Task: estimate the r2SCAN result for SmCuS2 (P2_1/c, monoclinic) (at 300 kelvin).
Answer: ω at 50% κ_ph accumulation 38 cm-1 and ω at 90% κ_ph accumulation 106 cm-1

Q: What does r2SCAN+rVV10 give for YAgTe2 (P-421m) (at 300 K)?
A: The ω at 50% κ_ph accumulation is 25 cm-1 and the ω at 90% κ_ph accumulation is 126 cm-1.

Task: estimate the r2SCAN result for LiGa(SeO3)2 (I-42d) (at 600 K).
Answer: ω at 50% κ_ph accumulation 52 cm-1 and ω at 90% κ_ph accumulation 113 cm-1

Task: estimate the r2SCAN+U result for Fe2(HPO3)3 (P6_3/m, hexagonal) (at 600 kelvin).
Answer: ω at 50% κ_ph accumulation 53 cm-1

Q: What does r2SCAN give for CuAl2Cr3S8 (R3m, rhombohedral) (at 300 kelvin)?
A: The ω at 50% κ_ph accumulation is 47 cm-1 and the ω at 90% κ_ph accumulation is 103 cm-1.

Q: What does r2SCAN give for MgO (P6_3/mmc, hexagonal) (at 300 kelvin)?
A: The ω at 50% κ_ph accumulation is 236 cm-1 and the ω at 90% κ_ph accumulation is 382 cm-1.

Task: estimate the r2SCAN result for Li2PtO3 (C2/m, monoclinic) (at 300 kelvin).
Answer: ω at 50% κ_ph accumulation 64 cm-1 and ω at 90% κ_ph accumulation 215 cm-1

Task: estimate the r2SCAN result for SiPN3 (P21) (at 300 K).
Answer: ω at 50% κ_ph accumulation 119 cm-1 and ω at 90% κ_ph accumulation 277 cm-1

Task: estimate the r2SCAN+U result for PdCrSbO6 (P4_2nm, tetragonal) (at 300 kelvin).
Answer: ω at 50% κ_ph accumulation 104 cm-1 and ω at 90% κ_ph accumulation 201 cm-1

Q: What does r2SCAN give for Li3P7 (P2_12_12_1, orthorhombic) (at 300 kelvin)?
A: The ω at 50% κ_ph accumulation is 31 cm-1 and the ω at 90% κ_ph accumulation is 80 cm-1.

Q: What does r2SCAN give for SrAl2As2O7 (R32) (at 600 K)?
A: The ω at 50% κ_ph accumulation is 62 cm-1 and the ω at 90% κ_ph accumulation is 213 cm-1.

Q: What does r2SCAN give for DyPtSb (F-43m) (at 600 K)?
A: The ω at 50% κ_ph accumulation is 52 cm-1 and the ω at 90% κ_ph accumulation is 132 cm-1.

Q: What does r2SCAN give for YAlGeO5 (Pbam, orthorhombic) (at 600 kelvin)?
A: The ω at 50% κ_ph accumulation is 87 cm-1 and the ω at 90% κ_ph accumulation is 311 cm-1.

Q: What does r2SCAN+U give for CaMg6VO8 (P4/mmm, tetragonal) (at 600 kelvin)?
A: The ω at 50% κ_ph accumulation is 103 cm-1 and the ω at 90% κ_ph accumulation is 277 cm-1.

Task: estimate the r2SCAN+U result for CoAs2O4 (P4_2/m, tetragonal) (at 300 kelvin).
Answer: ω at 50% κ_ph accumulation 47 cm-1 and ω at 90% κ_ph accumulation 198 cm-1

Task: estimate the r2SCAN+U result for CoV3O8 (P1, triclinic) (at 300 kelvin).
Answer: ω at 50% κ_ph accumulation 67 cm-1 and ω at 90% κ_ph accumulation 215 cm-1

Q: What does r2SCAN+rVV10 give for Sr3B2Se6 (C2/c) (at 600 K)?
A: The ω at 50% κ_ph accumulation is 36 cm-1 and the ω at 90% κ_ph accumulation is 81 cm-1.

Task: estimate the r2SCAN result for Y2SiO5 (P21/c) (at 600 K).
Answer: ω at 50% κ_ph accumulation 74 cm-1 and ω at 90% κ_ph accumulation 390 cm-1

Q: What does r2SCAN give for PbO2 (I41/amd) (at 300 K)?
A: The ω at 50% κ_ph accumulation is 60 cm-1 and the ω at 90% κ_ph accumulation is 373 cm-1.

Q: What does r2SCAN give for pyrite-type MgSe2 (at 300 kelvin)?
A: The ω at 50% κ_ph accumulation is 65 cm-1 and the ω at 90% κ_ph accumulation is 104 cm-1.

Q: What does r2SCAN+rVV10 give for Lu2MgSe4 (Fd-3m) (at 300 K)?
A: The ω at 50% κ_ph accumulation is 30 cm-1 and the ω at 90% κ_ph accumulation is 73 cm-1.

Q: What does r2SCAN+rVV10 give for SiAsSe (Pnna) (at 300 K)?
A: The ω at 50% κ_ph accumulation is 41 cm-1 and the ω at 90% κ_ph accumulation is 116 cm-1.

Task: estimate the r2SCAN result for DyAsO4 (I41/amd) (at 600 K).
Answer: ω at 50% κ_ph accumulation 65 cm-1 and ω at 90% κ_ph accumulation 170 cm-1

Task: estimate the r2SCAN result for Ca3BN3 (P6_3/m, hexagonal) (at 600 kelvin).
Answer: ω at 50% κ_ph accumulation 87 cm-1 and ω at 90% κ_ph accumulation 245 cm-1